Computed values

Q: What does r²SCAN give for InGaIrO6 (space group P-31c)?
A: The bulk modulus is 176 GPa.

Task: estimate the HSE result for La$_3$Au$_2$ (space group Fmmm).
Answer: bulk modulus 37 GPa

Task: estimate the r2SCAN+rVV10 result for Na$_2$O$_2$·8H$_2$O (space group C2/c).
Answer: bulk modulus 31 GPa

Q: What does r²SCAN give for BaHgBi (space group P3m1)?
A: The bulk modulus is 32 GPa.

Q: What does GGA-PBEsol give for SrMg$_5$ (space group P6/mmm)?
A: The bulk modulus is 28 GPa.

Task: estimate the r²SCAN result for Ba$_3$CaNi (space group Pm$\bar{3}$m).
Answer: bulk modulus 16 GPa

Task: estimate the PET-MAD-S 1.6 (machine-learned potential) result for ordered Cs$_{0.5}$Rb$_{1.5}$PBr$_5$ (space group Pmm2).
Answer: bulk modulus 11 GPa

Q: What does GGA-PBEsol give for Lu3Ru2Zn4 (space group C2/m) (on the lattice of La3Ru2Zn4)?
A: The bulk modulus is 30 GPa.

Task: estimate the r²SCAN result for M-fergusonite SmTaO$_4$.
Answer: bulk modulus 157 GPa

Q: What does r²SCAN give for TaW4C5 (space group R3m)?
A: The bulk modulus is 384 GPa.

Q: What does r²SCAN give for YAlO$_2$S (space group P4mm)?
A: The bulk modulus is 129 GPa.

Task: estimate the GFN1-xTB (tight binding) result for Ag$_2$PbI$_4$ (space group C2/m) (remark: doubtful: it relaxed to a cell whose proportions differ from the given one's by over 8%).
Answer: bulk modulus 25 GPa